With PBEsol, we obtain for rhombohedral AgRhS2 in R-3m a lowest optical phonon at the zone centre (negative if imaginary) of 68.90 cm⁻¹.
Calculations on orthorhombic ordered SrSe0.8Te0.2 in Immm (+2.4% strain applied along the [001] axis) with r²SCAN yield a lowest optical phonon at the zone centre (negative if imaginary) of 59.14 cm⁻¹, a mean electronic relative permittivity of 4.817 and a long-wavelength refractive index (mean over directions) of 2.195.